Calculated properties

DFT-r2SCAN predicts that GdOS (No. 64) has an electrons per atom (filled shells, Gd 5d) of 1.3, a band centre from the valence band top (filled shells, Gd 5d) of -4.25 eV, an electrons per atom (filled shells, Gd 4f) of 7.1, a band centre from the valence band top (filled shells, Gd 4f) of -4.57 eV, an electrons per atom (filled shells, O 2p) of 4.8 and a band centre from the valence band top (filled shells, O 2p) of -3.89 eV.
DFT-HSE06 gives the (101) surface of Sc$_{8}$InS$_{4}$ (No. 87) (6.9 Å thick) a work function of 3.16 eV.